Computed values

We ran DFT-r2SCAN on F5 Li1 Na1 Sc1 (C2/c) and found that its hole mass (at 10° from the normal to the bc plane) is 4.6 m_e, its hole mass (along b) is 7.1 m_e and its hole mass (at 10° from c) is 12 m_e.
When As1 Ca4 Cl1 S2 (I4/mmm) is calculated with DFT-r2SCAN, the hole mass (in the ab plane) is 0.60 m_e and the hole mass (along c) is 1.0 m_e.